First-principles data

compound & symmetry & system & method & remark & intraband plasma energy for polarisation parallel to the c axis [eV] & ρλ along the c-axis [10⁻¹⁶ Ω m²] \\
\hline
Al$_4$La & #139 & on the lattice of SrAl4 & PBEsol & doubtful & 5.306 & 10.57 \\
AlCuHf$_2$ & #123 & on the lattice of Ti2CuAl & r2SCAN & doubtful & 3.657 & 24.49 \\